Crystal, Symmetry, Case, Method, Result
Sr2CaAu4Zn3, P-4m2, -, r2SCAN, worst-axis ρ_0λ 24.3 ×10⁻¹⁶ Ω m²
InTaO3, C2/m, -, r2SCAN, calculated smallest direct gap including spin–orbit coupling (SOC) 2.07 eV
Na4SnO3, Cc, holes, r2SCAN + spin-orbit coupling, thermopower S with 1e+18 carriers/cm³ at 900 K 745 μV/K; thermopower S with 1e+19 carriers/cm³ at 900 K 547 μV/K; thermopower S with 1e+20 carriers/cm³ at 900 K 349 μV/K; thermopower S with 1e+21 carriers/cm³ at 900 K 152 μV/K
monoclinic protactinium pentachloride, C2/c, -, r2SCAN+rVV10, mean atoms-in-molecules (AIM) basin volume for Pa 17.3 Å³; mean atoms-in-molecules (AIM) basin volume for Cl 31.3 Å³